Calculated properties

compound  method  interfacial energy σ [J/m^2]
interface between Cu and c-BN(110)  r²SCAN  3.86
interface between ZrIr3 and InAlAs2(001)  r²SCAN  0.78
interface between Ti3AlC2 and GaN(000-1)  r²SCAN  -1.75
ScCu2Ga on BP(001)  r²SCAN  0.70
interface between Mo2N and AlP(110)  r²SCAN  1.56
V on ZnSe(110)  r²SCAN  0.59
interface between Sb and In2AsP(110)  r²SCAN  0.56
interface between MoRh3 and AlN(000-1)  r²SCAN  2.38
interface between Zr2Ni and 3C-SiC(110)  r²SCAN  1.31
interface between Nb3Te and diamond(110)  r²SCAN  3.11
VRh on c-BN(001)  r²SCAN  3.36
interface between HfOs and α-Ga2O3(0001)  r²SCAN  0.25
interface between NiSi and GaN(10-10)  r²SCAN  0.67
interface between TiPdGe and InAlAs2(110)  r²SCAN  0.93
TaB2 on CdSe(10-10)  r²SCAN  0.724
interface between PdGe and ZnO(0001)  r²SCAN  1.17